Calculated properties

formula; space group; case; theory; remark; result
romarchite (tin monoxide); -; substitutional Mg impurity at the Sn site, optimal growth conditions for forming the defect; r²SCAN+rVV10 with HSE06 band edges; -; charge-state 0 formation energy (E_F at the VB maximum) 0.94 eV
BaMgO2; P4/nmm; O vacancy, 2a position (0.75, 0.25, 0), optimal growth conditions for forming this defect; r²SCAN with HSE06 band edges; further charges may be stable; "charge-state +2 formation energy (E_F at the VB maximum) -5.36 eV; charge-state +1 formation energy (E_F at the VB maximum) -2.44 eV; charge-state 0 formation energy (E_F at the VB maximum) 1.16 eV"
24R-silicon carbide; -; C vacancy, 3a position (0, 0, 0.24), optimal growth conditions for forming this defect; r²SCAN with HSE06 band edges; -; "charge-state +2 formation energy (E_F at the VB maximum) 0.81 eV; charge-state +1 formation energy (E_F at the VB maximum) 2.30 eV; charge-state 0 formation energy (E_F at the VB maximum) 4.10 eV; charge-state -1 formation energy (E_F at the VB maximum) 7.00 eV; charge-state -2 formation energy (E_F at the VB maximum) 10.06 eV"
Ca2MgAs2; Cmc21; La on Ca's site, site 4a at 0 0.2 0.34, in the growth that favours it most; r²SCAN+rVV10 with HSE06 band edges; -; "charge-state +1 formation energy (E_F at the VB maximum) -0.84 eV; charge-state 0 formation energy (E_F at the VB maximum) 1.03 eV"